Simulation summary

Pd5CuZn6 (space group Cmmm) was studied in r²SCAN, where its colour CIELAB (L*) equals 81, its colour CIELAB (a*) equals 4, its colour CIELAB (b*) equals 11 and its colour CIELAB (C*) equals 12.
Within GGA-PBEsol, TaRuAgNi (space group Pmmm) is found to have a lowest optical phonon at the zone centre (negative if imaginary) of 102.2 cm⁻¹, an electron-phonon coupling constant λ of 0.091 and an electrons' mean free path at 300 K of 32.32 nm.
A Zr substitutional on Y (Zr_{Y}) in KBaYSi2O7 (space group P2_1/c) was studied in HSE, where its transition level above valence band (+1/0) equals 5.65 eV and its transition level below conduction band (+1/0) equals 0.84 eV.
MnPdAu2 (space group I-4m2) was studied in r²SCAN, where its nearest neighbours (Mn–Au) equals 2.84 Å and its nearest neighbours (Pd–Au) equals 2.84 Å.
Hf2TiSnTe6S2 (space group P2/m) was studied in HSE, where its computed band gap equals 0.00 eV.
Within DFT-LDA, HfMoSe3Te (space group P3m1) (using the TiMoSe3Te cell parameters) is found to have a density of states within about 0.2 eV of the Fermi level of 0.241 states/eV per atom.
Li2MnFe(BO3)2 (space group Cc) was studied in r2SCAN+U shifted to the HSE06 gap, where its onset of direct absorption at 1 per μm equals 4.11 eV, its computed onset above band gap equals 0.28 eV, its onset of direct absorption at 10 per μm equals 5.36 eV, its direct absorption at 589 nm equals 0.00 per μm and its efficiency of an ideal solar cell 0.5 μm thick by direct absorption equals 0.0 %.
A Zn substitutional on Cu (Zn_{Cu}) in YCuF6 (space group R-3) (1/4 substitution) was studied in PBEsol+DMFT, where its largest lasting moment of a d shell in the paramagnet equals 1.768 μB and its largest instantaneous moment of a d shell equals 1.821 μB.
CuGaSe2 (space group P3m1) (T/K = 300) was studied in r²SCAN, where its median free path (heat carriers) equals 75 nm, its median speed (heat carriers) equals 2.0 km/s and its median lifetime (heat carriers) equals 34 ps.
Within HSE, a Ti substitutional on Ca (Ti_{Ca}) (next to 12 Al and 4 Ca) in Ca3YAl8 (space group P3m1) (1/9 substitution) is found to have a substitution energy of 0.84 eV.
A S vacancy defect (v_{S}) in YAgSnS3 (space group Pnma) (4c site (0.39, 0.25, 0.05), most favorable growth conditions for this defect) was studied in r2SCAN with HSE06 band edges (remark: further charges may be stable), where its formation energy with Fermi level at valence band top (charge +2) equals 0.45 eV and its formation energy with Fermi level at valence band top (charge 0) equals 2.63 eV.
Within r²SCAN, TiPd8Sb2 (space group C2/m) is found to have a permittivity at 633 nm (ε1) of 0.96 and a permittivity at 633 nm (ε2) of 27.
Lu2In3Ga3N8 (space group P3m1) was studied in GGA-PBEsol (remark: doubtful), where its mean electronic relative permittivity equals 7.603 and its long-wavelength refractive index (mean over directions) equals 2.757.
Negative charge carriers (e⁻) in Ca6Si2NF (space group Fm-3m) was studied in r2SCAN + spin-orbit coupling (remark: The undoped crystal's own electrons and holes change the coefficient by 10 μV/K or more up to 10¹⁸ per cm³ at 600 K and up to 10¹⁹ at 900 K, and the second set's often at heavier doping and lower temperature too. Those values, of which some even have their sign reversed, hang on the gap, and on giving electrons and holes the same relaxation time. r2SCAN usually makes a gap too narrow. HSE06 gives these bands a gap of 0.66 eV), where its Seebeck coefficient at 300 K (doping 1e+18 per cm³) equals -345 μV/K, its Seebeck coefficient at 300 K (doping 1e+19 per cm³) equals -166 μV/K and its Seebeck coefficient at 300 K (doping 1e+20 per cm³) equals -56 μV/K.
FrCoTaO2F4 (space group C2) was studied in r2SCAN+U, where its Neel temperature equals 11 K, its mean field temperature equals 29 K, its Curie Weiss temperature equals -28 K, its magnon bandwidth equals 4.8 meV, its fastest magnon speed equals 2.7 km/s and its slowest magnon speed equals 0.83 km/s.
W2Te3Se (space group P-6m2) was studied in r2SCAN+rVV10, where its volume equals 24.3 Å³/atom.